- HfZr2Pt4Ge4 (No. 71), on the lattice of HfZr2Ni4Ge4: DFT (r2SCAN) Debye temperature Θ_D from the average sound velocity 376.9 K
- GaAl2As3 (No. 156): DFT-PBEsol Debye temperature Θ_D from the average sound velocity 355.5 K
- LiPdP (No. 216): DFT-PBEsol Debye temperature Θ_D from the average sound velocity 330.7 K
- In4NP2Sb (No. 115): hybrid DFT (HSE06) Debye temperature Θ_D from the average sound velocity 275.5 K
- RaCaSe2 (R-3m): SOGGA Debye temperature Θ_D from the average sound velocity 219.6 K
- Ca2MgAu2 (Immm): hybrid DFT (HSE06) Debye temperature Θ_D from the average sound velocity 175.1 K
- Rb2PbCd2Se4 (No. 12): DFT-PBEsol Debye temperature Θ_D from the average sound velocity 165.3 K
- Sc2TaNbO8 (No. 3): hybrid DFT (HSE06) Debye temperature Θ_D from the average sound velocity 537.3 K